Calculated properties

Ra2PaTiO6 in Fm-3m by r²SCAN -> Bader volume averaged over Ra sites 25.3 Å3, Bader volume averaged over Pa sites 15.2 Å3, Bader volume averaged over Ti sites 8.3 Å3, Bader volume averaged over O sites 13.7 Å3
SnGeAsP in No. 156 by r²SCAN+rVV10 -> Bader volume averaged over Sn sites 23.7 Å3, Bader volume averaged over Ge sites 19.3 Å3, Bader volume averaged over As sites 25.5 Å3, Bader volume averaged over P sites 26.5 Å3
La2AuGaSe5 in No. 36 by r²SCAN+rVV10 -> Bader volume averaged over La sites 21.6 Å3, Bader volume averaged over Au sites 23.8 Å3, Bader volume averaged over Ga sites 13.6 Å3, Bader volume averaged over Se sites 29.1 Å3
CaRhCu4 in No. 216 by r²SCAN -> Bader volume averaged over Ca sites 11.5 Å3, Bader volume averaged over Rh sites 20.2 Å3, Bader volume averaged over Cu sites 13.2 Å3
ErNiIn in P-62m by r²SCAN -> Bader volume averaged over Er sites 16.3 Å3, Bader volume averaged over Ni sites 19.3 Å3, Bader volume averaged over In sites 22.7 Å3
Y3SiTe2 in No. 15 by r²SCAN+rVV10 -> Bader volume averaged over Y sites 16.7 Å3, Bader volume averaged over Si sites 36.4 Å3, Bader volume averaged over Te sites 39.9 Å3
Hf3Ir7Si4 in C2/m by r²SCAN -> Bader volume averaged over Hf sites 12.6 Å3, Bader volume averaged over Ir sites 19.6 Å3, Bader volume averaged over Si sites 9.4 Å3
CsNb4Br11 in Pmma by r²SCAN+rVV10 -> Bader volume averaged over Cs sites 37.3 Å3, Bader volume averaged over Nb sites 14.5 Å3, Bader volume averaged over Br sites 30.8 Å3
TiV2Al in No. 216 by r²SCAN -> Bader volume averaged over Ti sites 12.2 Å3, Bader volume averaged over V sites 15.3 Å3, Bader volume averaged over Al sites 17.9 Å3
ScRuPtGa in No. 216 by r²SCAN -> Bader volume averaged over Sc sites 9.1 Å3, Bader volume averaged over Ru sites 18.1 Å3, Bader volume averaged over Pt sites 21.1 Å3, Bader volume averaged over Ga sites 12.2 Å3
ordered Mg0.5Cd0.5S in No. 115 by r²SCAN -> Bader volume averaged over Mg sites 6.4 Å3, Bader volume averaged over Cd sites 20.6 Å3, Bader volume averaged over S sites 34.5 Å3
Rb2IF7 in No. 15 by r²SCAN -> Bader volume averaged over Rb sites 26.2 Å3, Bader volume averaged over I sites 11.4 Å3, Bader volume averaged over F sites 15.2 Å3
SrMg2Ga6 in No. 71 by r²SCAN -> Bader volume averaged over Sr sites 19.9 Å3, Bader volume averaged over Mg sites 6.6 Å3, Bader volume averaged over Ga sites 25.8 Å3
Pt6InGe in P4/mmm by r²SCAN -> Bader volume averaged over Pt sites 16.8 Å3, Bader volume averaged over In sites 12.8 Å3, Bader volume averaged over Ge sites 11.9 Å3
Y2Pd2In in No. 65 by r²SCAN -> Bader volume averaged over Y sites 16.3 Å3, Bader volume averaged over Pd sites 24.1 Å3, Bader volume averaged over In sites 31.9 Å3
NaIr(SO4)2 in C2/m by r²SCAN -> Bader volume averaged over Na sites 8.9 Å3, Bader volume averaged over Ir sites 13.3 Å3, Bader volume averaged over S sites 3.6 Å3, Bader volume averaged over O sites 14.5 Å3
green phase BaTm2CuO5 by r²SCAN+U -> Bader volume averaged over Ba sites 22.1 Å3, Bader volume averaged over Tm sites 11.8 Å3, Bader volume averaged over Cu sites 9.5 Å3, Bader volume averaged over O sites 12.6 Å3
KLiPuCl6 in P-31c by r²SCAN+U -> Bader volume averaged over K sites 22.4 Å3, Bader volume averaged over Li sites 3.8 Å3, Bader volume averaged over Pu sites 18.0 Å3, Bader volume averaged over Cl sites 35.3 Å3
Ni4PdPt5 in No. 47 by r²SCAN -> Bader volume averaged over Ni sites 9.9 Å3, Bader volume averaged over Pd sites 13.8 Å3, Bader volume averaged over Pt sites 16.4 Å3
W3Ru3Pt2 in Pmmm by r²SCAN -> Bader volume averaged over W sites 13.5 Å3, Bader volume averaged over Ru sites 14.3 Å3, Bader volume averaged over Pt sites 17.0 Å3
Sr2Au8Bi in No. 12 by r²SCAN -> Bader volume averaged over Sr sites 17.6 Å3, Bader volume averaged over Au sites 23.5 Å3, Bader volume averaged over Bi sites 22.7 Å3
Ca2AgAl6 in No. 12 by r²SCAN -> Bader volume averaged over Ca sites 14.5 Å3, Bader volume averaged over Ag sites 29.6 Å3, Bader volume averaged over Al sites 20.6 Å3
Sr2AcBiO6 in P21/c by r²SCAN -> Bader volume averaged over Sr sites 17.4 Å3, Bader volume averaged over Bi sites 12.7 Å3, Bader volume averaged over Ac sites 21.5 Å3, Bader volume averaged over O sites 15.9 Å3
K2PtH2F8 in P21/c by r²SCAN -> Bader volume averaged over K sites 19.2 Å3, Bader volume averaged over Pt sites 12.2 Å3, Bader volume averaged over H sites 1.1 Å3, Bader volume averaged over F sites 16.1 Å3
Zn3Fe9(PO4)8 in No. 2 by r²SCAN+U -> Bader volume averaged over Zn sites 9.4 Å3, Bader volume averaged over Fe sites 10.3 Å3, Bader volume averaged over P sites 2.8 Å3, Bader volume averaged over O sites 14.3 Å3
Na3AuS2 in No. 167 by r²SCAN -> Bader volume averaged over Na sites 9.8 Å3, Bader volume averaged over Au sites 33.9 Å3, Bader volume averaged over S sites 37.7 Å3
RbKPtP2 in No. 63 by r²SCAN+rVV10 -> Bader volume averaged over Rb sites 29.4 Å3, Bader volume averaged over K sites 22.7 Å3, Bader volume averaged over Pt sites 23.8 Å3, Bader volume averaged over P sites 30.4 Å3
Na6WP4 in No. 186 by r²SCAN -> Bader volume averaged over Na sites 10.3 Å3, Bader volume averaged over W sites 17.8 Å3, Bader volume averaged over P sites 43.5 Å3
La2IrPt3Al4 in No. 115 by r²SCAN -> Bader volume averaged over La sites 20.9 Å3, Bader volume averaged over Ir sites 27.1 Å3, Bader volume averaged over Pt sites 31.6 Å3, Bader volume averaged over Al sites 7.2 Å3
ScTa2Co9 in No. 166 by r²SCAN -> Bader volume averaged over Sc sites 10.5 Å3, Bader volume averaged over Ta sites 14.8 Å3, Bader volume averaged over Co sites 12.6 Å3
KClO3 phase II by r²SCAN -> Bader volume averaged over K sites 20.3 Å3, Bader volume averaged over Cl sites 10.7 Å3, Bader volume averaged over O sites 16.7 Å3
Hf2FeRh in No. 225 by r²SCAN -> Bader volume averaged over Hf sites 13.7 Å3, Bader volume averaged over Fe sites 16.8 Å3, Bader volume averaged over Rh sites 22.1 Å3